Calculated properties

Within r²SCAN+rVV10, LaAl3Te6 [Cc, no. 9] is found to have a total magnetic moment of 0.00 μB per formula unit.
W3Te4Se2 [C2/c, no. 15] was studied in HSE06, where its total magnetic moment equals 0.00 μB per formula unit.
Na3AlP2 [Ibam, no. 72] was studied in r²SCAN+rVV10, where its total magnetic moment equals 0.00 μB per formula unit.
KEuIrH6 [F-43m, no. 216] was studied in r²SCAN, where its total magnetic moment equals 7.00 μB per formula unit.
Cs2RuO4 [Pnma, no. 62] was studied in r²SCAN, where its total magnetic moment equals 0.00 μB per formula unit.
Ba2ZnBr3Cl3 [P3, no. 143] was studied in r²SCAN+rVV10, where its total magnetic moment equals 0.00 μB per formula unit.
BaFeF4 [Cmc21, no. 36] was studied in LDA (remark: in its own antiferromagnetic order), where its total magnetic moment equals 0.00 μB per formula unit.
Within r²SCAN+rVV10, Li5AsO [C2/m, no. 12] is found to have a total magnetic moment of 0.00 μB per formula unit.
Within r²SCAN, GdPtSi [I41md] (remark: other calculations of this phase find no net moment) is found to have a total magnetic moment of 7.23 μB per formula unit.
Within r²SCAN+rVV10, BaWC2 [P1, no. 1] (remark: the magnetic order is undecided) is found to have a total magnetic moment of 0.15 μB per formula unit.
TiTaRe2 [R-3m, no. 166] was studied in PBEsol, where its total magnetic moment equals 0.00 μB per formula unit.
HfVSe4 [P2/m, no. 10] was studied in LDA, where its total magnetic moment equals 0.62 μB per formula unit.